DFT results

## hafnium palladium carbide (Hf6PdC4) [#63]
r²SCAN results
cell volume: 640.2 Å³
number of formula units Z: 4

## Nb3TiSi2Sn2 [#156]
HISS results
cell volume: 148.3 Å³
number of formula units Z: 1
volume per atom: 18.54 Å³

## CuAu-ordered Ga2AsSb [#115]
GGA-PBEsol results
cell volume: 103.0 Å³
number of formula units Z: 1
volume per atom: 25.75 Å³

## CaTe [P63/mmc]
r²SCAN results
cell volume: 131.2 Å³
number of atoms in the cell: 4
volume per atom: 32.80 Å³

## Sn3GeSi2N8 [#6]
PET-OMat-S+D3(BJ) (machine-learned potential) results
cell volume: 191.8 Å³
number of formula units Z: 1

## Hf-Ti-Ag compound HfTiAg [#129]
GGA-PBEsol results
cell volume: 108.8 Å³
number of atoms in the cell: 6
volume per atom: 18.14 Å³

## PbBeS2 [I4/mcm]
r2SCAN+rVV10 results
cell volume (Z = 4): 304.8 Å³
volume per atom: 19.05 Å³

## rock-salt InSe [#225]
HSE06 results
cell volume: 200.9 Å³
number of atoms in the cell: 8
volume per atom: 25.11 Å³

## Nb [#166]
SevenNet-0 (machine-learned potential) results
cell volume (hexagonal axes, 9 atoms): 170.8 Å³

## K2Li2CuPdS4 [#8]
r²SCAN results
cell volume (Z = 2): 429.1 Å³
volume per atom: 21.46 Å³

## Ba-Pt-Sn compound BaPtSn3 [#107]
HSE06 results
cell volume: 269.1 Å³
number of formula units Z: 2

## Bi2Ti4O11 [C2/m]
HSE06 results
cell volume (34 atoms): 412.4 Å³